Computed values

We ran r2SCAN on the 99Ru Mössbauer spectrum of Hf4VRu5 (P4/mmm) and found that its mean isomer shift against Ru metal is -0.08 mm/s.

When 99Ru Mössbauer spectroscopy of B2Mo2Ru5Si (P4/mbm) is calculated with r2SCAN, the mean isomer shift against Ru metal is -0.19 mm/s.